According to r²SCAN, GaNi₂Co₅ (Amm2, No. 38) has a plasma frequency ω_p of 4.39 eV, a root-mean-square Fermi velocity of 2.94 ×10⁵ m/s, a ρλ of 12.4 ×10⁻¹⁶ Ω m², a minimum plasma energy ħω_p of 3.77 eV, an ω_p,max of 5.12 eV and a product of resistivity and electron mean free path along the most favourable axis of 10.9 ×10⁻¹⁶ Ω m².
According to r²SCAN, Au₂AgCa₂ (P4/mbm, No. 127) has a cell volume per atom of 23.6 Å^3/atom.
According to r²SCAN, Al₅Rh₄Nb (P4/mmm, No. 123) has an absorptive part of the interband relative permittivity at 3 eV of 14 and an absorptive part of the interband relative permittivity at 5 eV of 5.7.
According to r2SCAN+U, W₈Sn₅O₂₂ (P6₃/m, No. 176) has a shortest W–O distance of 1.81 Å and a shortest Sn–O distance of 2.10 Å.
At the r²SCAN level, the Ti₅Si₂P₂ (110) surface (Cmce, No. 64) (outermost layer a half-occupied layer of Ti, subsurface Ti and Si) shows an E_vac − E_F of 3.48 eV.
According to PBEsol+DMFT, the FeTaGe (010) surface (Pnma, No. 62) (5.7 Å thick film) has a largest long-lived d-shell local moment in the paramagnetic state of 0.465 μ_B, a largest instantaneous d-electron local moment of 1.868 μ_B and a quasiparticle mass enhancement factor m*/m_b of 1.367.
At the r²SCAN level, SnHf₂N MAX phase (P6₃/mmc, No. 194) shows an absorptive part of the interband relative permittivity at 0.5 eV of 30, an absorptive part of the interband relative permittivity at 0.75 eV of 38, an absorptive part of the interband relative permittivity at 1 eV of 41, an absorptive part of the interband relative permittivity at 1.25 eV of 27, an absorptive part of the interband relative permittivity at 1.5 eV of 18 and an absorptive part of the interband relative permittivity at 2 eV of 17.
At the RS-DDH level, Sr2Zr3O8 (C2/m) (at 12 GPa) shows a theoretical E_g (direct) of 6.716 eV.
At the r²SCAN level, calcium carbonate (CaCO₃) (P-1, No. 2) shows a frequency of the highest polar LO mode of 1622 1/cm.
According to rMS-RPBEl, CuZr₂Hf (P4/mmm, No. 123) ((001)-plane biaxial strain: +1.6%) has an electronic DOS in a window of about ±0.2 eV centered on the Fermi energy of 0.927 states/eV per atom, a ⟨v_F⟩ of 2.852 10⁵ m/s, a strain-induced change in total energy of 4.459 meV atom⁻¹ and an average in-plane stress (tensile positive) of 2.176 GPa.
According to HSE06, the Sr 3d5/2 core level of Sr₃SiO (Pnma, No. 62) has a binding energy with respect to the top of the valence band of 132.29 eV.
At the r²SCAN level, AuLaGe (P-6m2, No. 187) shows a reflectance trough wavelength of 630 nm and a dip reflectance of 38 %.
According to r2SCAN+U, columbite-(Mn) (manganese(II) niobate) has a shear modulus of 64.5 GPa, a Young's modulus E of 169 GPa, a Poisson ratio (ν) of 0.31, a theoretical density of 5.26 g/cc, a modulus of hydrostatic compression of 146 GPa and a universal anisotropy index A^U of 0.21. In the lab, it shows a density of 5.316 g/cm³ (columbite, X-ray density).
At the r²SCAN level, La2Ag2In (Cmmm) shows a bare conduction-electron plasma energy E_p of 3.52 eV, a minimum principal-axis bare plasma energy ħω_p,min of 3.08 eV, a lowest plasmon energy of 10.69 eV, a localized surface plasmon resonance quality factor −ε_1/ε_2 at 633 nm of 0.28, a solar absorptance α_s (opaque) of 39 % and a daylight transmission at 10 nm thickness of 29 %.
According to PBEsol, the (11-20) surface plane of chromium gallium carbide (Cr₂GaC) (R-3m, No. 166) (4.3 Å thick film) has a mean nearest-neighbour (NN) spacing of 2.070 Å, a slab thickness between the outermost nuclei of 2.923 Å and a smallest interatomic separation of 1.872 Å.
At the r2SCAN+U+rVV10 shifted to the HSE06 gap level, MnTlICl₂ (P2₁/m, No. 11) shows an energy at which direct absorption first reaches 1 per micrometre of 4.23 eV, a theoretical blueshift of the absorption onset from the bandgap of 0.12 eV, an energy at which direct absorption first reaches 10 per micrometre of 4.34 eV, an α_dir(589 nm) of 0.00 per μm and a photovoltaic efficiency limit of a 0.5 μm film from direct optical transitions of 0.0 %.
According to r²SCAN, Rb2PbPdF6 (Fm-3m) has a ⟨μ_spin(Pd)⟩ including induced moments of 2 μ_B.
According to r2SCAN + spin-orbit coupling, SnAl₂SrS₆ (C2/c, No. 15) has a r2SCAN+SOC band gap of 1.14 eV.
According to r²SCAN, Pb₈InRb₅ (R-3m, No. 166) has a DOS effective mass m_d* of the conduction band of 0.82 mₑ, an effective conduction band density of states (300 K) of 1.9e+19 cm^-3, a ΔE to next CB of 0.07 eV, a m_h of 0.21 mₑ, a DOS effective mass m*_DOS (holes) of 0.79 mₑ and a 300 K effective density of valence-band states N_V of 1.8e+19 cm^-3.
According to r2SCAN + spin-orbit coupling, Ag₂GeTe₂Se (Cmc2₁, No. 36) (remark: The undoped crystal's own electrons and holes change the coefficient by 10 μV/K or more up to 10¹⁸ per cm³ at 300 K, up to 10¹⁹ at 600 K and up to 10²⁰ at 900 K, and the second set's often at heavier doping and lower temperature too. Those values, of which some even have their sign reversed, hang on the gap, and on giving electrons and holes the same relaxation time. r2SCAN usually makes a gap too narrow. HSE06 gives these bands a gap of 0.53 eV) has an undoped Seebeck coefficient at 300 K of -224 μV/K, an undoped Seebeck coefficient at 600 K of -123 μV/K and an undoped Seebeck coefficient at 900 K of -73 μV/K.
According to r²SCAN, AlCoCuSe₄ (P4₁22, No. 91) (600 K) has a third-order anharmonic force in classically sampled thermal configurations as a percent of the harmonic force of 29, a percentage share of four-phonon interactions in the scattering of heat-conducting phonons of 10 and a percentage contribution of tunneling to thermal conductivity of 10.
According to r2SCAN+rVV10, glassy Ga₁₂Te₈₈ (remark: a learned potential made the glass) has a mass per unit volume of 5.63 g/cc.
According to PBEsol, a neutral V_{Cr} center (site 2 of 2) in CrMoC₂ (P-3m1, No. 164) (supercell of 32 atoms) has an electronic DOS in a window of about ±0.4 eV centered on the Fermi energy of 0.506 states/eV per atom.
At the r2SCAN+rVV10 level, CsRb2Na3I6 (C2/m) shows an EFG V_zz (Cs) of -5.36 ×10²¹ V/m², a (V_xx − V_yy)/V_zz at the Cs site of 0.29, a magnitude of the Cs quadrupole coupling constant of 0.445 MHz, a highest-frequency Cs NQR line of 0.094 MHz, an EFG V_zz (Rb) of -2.35 ×10²¹ V/m² and a (V_xx − V_yy)/V_zz at the Rb site of 0.14.
At the r2SCAN+rVV10 and r2SCAN level, MgN₂H₆Br₂ (Pnma, No. 62) shows a frequency of the strongest IR mode of 1283 1/cm, an infrared intensity I_IR of the strongest IR-active phonon of 361 km/mol, a combined IR intensity of all vibrational modes of 3053 km/mol and a frequency of the highest polar LO mode of 3521 1/cm.
At the r2SCAN+rVV10 level, Fe₂Ba₄S₄I₅ (I4/m, No. 87) (600 K) shows a lattice thermal conductivity of 0.51 W/(m K), an isotope-pure lattice thermal conductivity (LTC) of 0.51 W/(m K), a phonon thermal conductivity for a grain size of 100 nm of 0.48 W/(m K), a phonon thermal diffusivity of 0.40 mm²/s, an isochoric volumetric heat capacity of 1.26 MJ/(m³ K) and an anharmonic phonon line width in % of frequency (heat-capacity-weighted average) of 5.4.
At the r2SCAN+rVV10 level, black arsenic shows a F_vib including zero-point energy at 50 K of 29 meV atom⁻¹, a F_vib including zero-point energy at 100 K of 25 meV atom⁻¹, a F_vib including zero-point energy at 200 K of 3 meV atom⁻¹, a F_vib including zero-point energy at 298 K of -29 meV atom⁻¹, a F_vib including zero-point energy at 600 K of -170 meV atom⁻¹ and a F_vib including zero-point energy at 1000 K of -416 meV atom⁻¹.
At the r2SCAN+rVV10 level, C₈H₁₈N₃S₃V (P2₁, No. 4) shows a DOS effective mass m_d* of the conduction band of 10 mₑ, an effective conduction band density of states (300 K) of 8.4e+20 cm^-3, a ΔE to next CB of 0.00 eV, a m_h of 4.8 mₑ, a DOS effective mass m*_DOS (holes) of 5.6 mₑ and a 300 K effective density of valence-band states N_V of 3.3e+20 cm^-3.
According to HSE06, Ag₂ZnZr (I-4m2, No. 119) has an electronic DOS in a window of about ±0.2 eV centered on the Fermi energy of 0.309 states/eV per atom and a ⟨v_F⟩ of 5.725 10⁵ m/s.
According to r2SCAN+U+rVV10, CuBi₂Cs₄Cl₁₂ (C2/m, No. 12) has a max. atomic-sphere spin moment m_s of 0.54 μ_B.
According to r2SCAN+rVV10, PuRb₂I₂Cl₄ (C2/m, No. 12) has a hole effective mass at 21° from the normal to the ab plane of 1.5 mₑ and a m_h* (∥ b) of 5.7 mₑ.
According to r²SCAN, Zr5Ge2Si2 (Cmce) has a density of states at the Fermi level of 0.62 per eV per atom.